CdSnAsP [I2₁2₁2₁] / r²SCAN+rVV10 / E_above_hull: 4 meV/atom / cohesive energy: 3.02 eV atom⁻¹ / theoretical density: 5.27 g/cc / DFT+SOC formation energy: -0.167 eV atom⁻¹
Rb₄LaNp₃S₈ [R3̄m] / r²SCAN+rVV10 / in-plane (ab) electron effective mass: 0.48 m_e / electron mass parallel to the c-axis: 0.77 m_e
Ca4TeSeF4 [Cmmm] / DFT-r2SCAN / frequency of the lowest Γ-point optical mode (negative values denote imaginary frequencies): 79.33 cm⁻¹
Cs₂RuTe₃O₁₂ [R3̄m] / DFT-r2SCAN / size of the Ru NMR quadrupolar coupling CQ: 171 MHz / position of the highest-frequency peak in the ruthenium NQR spectrum: 51.3 MHz / principal component of the electric field gradient at the tellurium site: -16.9 ×10²¹ V/m² / EFG asymmetry (Te): 0.20